Simulation summary

* monoclinic Rb2HAsO4·2H2O (P21/c): r2SCAN hole effective mass at 3° from the normal to the bc plane 20 m0
* tetragonal PtRbCsH4 (I-4m2), -1% uniaxial strain along [100]: optB88-vdW calculated energy band gap 2.3 eV
* tetragonal Bi2EuO4Cl (P4/mmm): r2SCAN hole effective mass in the ab plane 5.4 m0, c-axis hole effective mass 12 m0
* BaSrCdSbP (Cmc21): HSE06 calculated energy band gap 1.0 eV
* orthorhombic TiZrCuSe4 (Imma): r2SCAN intraband plasma frequency 1.53 eV, rms band velocity at the Fermi level 2.22 ×10⁵ m/s, electrical resistivity times electron MFP 50.9 ×10⁻¹⁶ Ω m², lowest plasma frequency ωp 1.42 eV, largest principal plasma frequency 1.65 eV, ρλ along the most favorable axis 43.8 ×10⁻¹⁶ Ω m²
* triclinic C8H16BaN4O9S2 (P-1): HSE06 calculated energy band gap 4.0 eV
* tetragonal Zn4Au5Sc (P4/mmm): r2SCAN reflectance at a wavelength of 450 nm 58 %, reflectance at a wavelength of 550 nm 62 %, reflectance at a wavelength of 633 nm 69 %, reflectance at a wavelength of 650 nm 71 %
* rhombohedral ZrS2 (zirconium disulfide) (R-3m), +1% biaxial strain in the (0001) plane, other dimensions held: HSE06+D3(BJ) lowest q = 0 optical phonon frequency ν_opt (minus sign if imaginary) 25.44 cm^-1
* rhombohedral Al7N2P5 (R3m): r2SCAN lowest q = 0 optical phonon frequency ν_opt (minus sign if imaginary) 60.72 cm^-1
* chalcopyrite cadmium germanium arsenide, (001) facet, top layer half a layer of As, then CdGe: r²SCAN+rVV10 change in distance of the outermost As atoms from the slab midplane on relaxation 0.15 Å
* AuCuBr6 (P-3): PBEsol+DMFT highest long-lived on-site d-electron moment in the paramagnetic (PM) phase 0.030 Bohr magnetons, max. instantaneous d moment 0.284 Bohr magnetons, mass enhancement factor 1.001
* cubic NiCoAs (F-43m), Cu atom occupying a Co lattice site (Cu_Co), 1 in 8: HSE12 electronic density of states near the Fermi level (within about 0.4 eV) 0.373 states/eV per atom, spin polarisation of the electronic states near the Fermi level -6.90 %, total spin moment per cell 10.48 Bohr magnetons, max. atomic spin moment ms 1.799 Bohr magnetons
* CsCl-type tin(II) telluride, (110) facet, top layer SnTe, then SnTe: r²SCAN+rVV10 change in distance of the outermost Sn atoms from the slab midplane on relaxation 0.10 Å, change in distance of the outermost Te atoms from the slab midplane on relaxation 0.39 Å
* Cu2ZnSnS4 (P-42c), at 300 K: r2SCAN upper cut-off frequency enclosing 50% of the integrated spectral thermal conductivity κ(ω) 37 cm^-1, upper cut-off frequency enclosing 90% of the integrated spectral thermal conductivity κ(ω) 68 cm^-1
* orthorhombic CoMnNb (Imma): r2SCAN (remark: metallic, and in good metals electrons carry most of the heat) bulk-to-shear modulus ratio 1.68, longitudinal speed of sound 6.11 km/s, transverse speed of sound 3.52 km/s, Debye velocity 3.91 km/s, Debye temperature TD 490 K, minimum lattice thermal conductivity κ_min 1.3 W/m-K
* trigonal RhGa2ScO6 (P-3m1): r2SCAN theoretical density 5.93 g/cm³, formation energy with respect to competing phases 27 meV atom⁻¹, cohesive energy 5.43 eV atom⁻¹
* monoclinic NbMgLa2O6 (P21/c): r2SCAN MFA critical temperature Tc 5.4 K, Weiss constant θ 5.3 K
* triclinic PuPbAg2Cl8 (P-1): r²SCAN+U largest magnetic moment from the spin density integrated over an atomic sphere 4.03 Bohr magnetons
* glassy ZrO2–La2O3–SiO2–HfO2 (41.4 mol% ZrO2, 14.9 mol% La2O3, 29.9 mol% SiO2, 13.8 mol% HfO2): r²SCAN+rVV10 (remark: a learned potential made the glass) glass-limit thermal conductivity at 300 K from Cahill's formula 0.92 W/m-K, high-T Cahill-Watson-Pohl minimum thermal conductivity 1.0 W/m-K, longitudinal acoustic (LA) sound velocity vLA 5.19 km/s, transverse acoustic velocity 2.66 km/s
* Nb2Ir2GaSb (I-42d): r2SCAN vib. free energy (50 K) 32 meV atom⁻¹, vib. free energy (100 K) 29 meV atom⁻¹, vib. free energy (200 K) 11 meV atom⁻¹, vib. free energy (298 K) -17 meV atom⁻¹, vib. free energy (600 K) -146 meV atom⁻¹, vib. free energy (1000 K) -376 meV atom⁻¹
* KCu(CO3)F (Pmc21): r²SCAN+U E_hull 0.0 meV atom⁻¹, theoretical density 3.36 g/cm³
* MoPd2Au2 (P-3m1): r2SCAN ħω_p (intraband, unscreened) 6.76 eV, smallest principal Drude plasma energy ħω_p 4.74 eV, lowest plasmon frequency 21.99 eV, localised surface plasmon Q factor (−ε1/ε2) for 633 nm light 0.43, percentage of solar radiation absorbed by an opaque slab 30 %, luminous transmittance of a 10 nm thick film 21 %
* glassy Hf0.85Zr0.09Sc0.06O0.79N0.79: r²SCAN+rVV10 (remark: a learned potential made the glass) mass per unit volume 9.42 g/cm³
* C9H14ClNO4 (P-1): r²SCAN+rVV10 bulk modulus 12 GPa
* monoclinic CrBr2Cl (C2/m): r²SCAN+U+rVV10 average on-site plus induced spin moment μs per Cr 3 Bohr magnetons
* hexagonal Zn2Cu3Ca (P6/mmm): r2SCAN (remark: metallic, and in good metals electrons carry most of the heat) bulk-to-shear modulus ratio 2.17, longitudinal speed of sound 4.79 km/s, transverse speed of sound 2.56 km/s, Debye velocity 2.86 km/s, Debye temperature TD 340 K, minimum lattice thermal conductivity κ_min 0.88 W/m-K
* cubic AlRuMnMo (F-43m): r2SCAN ħω_p (intraband, unscreened) 2.87 eV, lowest plasmon frequency 19.63 eV, percentage of solar radiation absorbed by an opaque slab 39 %, luminous transmittance of a 10 nm thick film 19 %, average interband ε₂ between 800 and 2500 nm 52
* glassy Si0.81La0.19O1.48N0.28: r²SCAN+rVV10 (remark: a learned potential made the glass) harmonic specific heat at 500 K 0.719 J g⁻¹ K⁻¹, harmonic specific heat at 600 K 0.763 J g⁻¹ K⁻¹
* cubic GaYb (Pm-3m): r2SCAN 1D u_rms(Yb) at 298 K 0.105 Å, 1D u_rms(Ga) at 298 K 0.114 Å
* monoclinic C14H16O3 (P21/m): r²SCAN+rVV10 shifted to the HSE06 gap direct absorption onset at α = 10 μm⁻¹ 3.14 eV, absorption coefficient at 589 nm from direct transitions 0.00 per μm
* Sr4BiPO (I4mm): r²SCAN+rVV10 1D u_rms(Sr) at 298 K 0.121 Å, 1D u_rms(Bi) at 298 K 0.098 Å, 1D u_rms(P) at 298 K 0.108 Å, 1D u_rms(O) at 298 K 0.095 Å
* tetragonal AlZn4Mg3Sr2 (P-4m2): r2SCAN volume 23 Å³ per atom